| Compound | Space group | Case | Method | E_ads(H) from an ML potential on its own relaxed geometry without DFT relaxation [eV] | E_ads(N) from an ML potential on its own relaxed geometry without DFT relaxation [eV] | Hydrogen adsorption energy minus nitrogen adsorption energy from a machine-learning force field (MLFF), on an MLFF-optimised structure not optimised by DFT [eV] |
|---|---|---|---|---|---|---|
| MnNb11As2Te14 | Pm, No. 6 | (001) surface, slab: large | learned potential, on a structure that it relaxed and DFT didn't | -0.56 | -0.67 | 0.12 |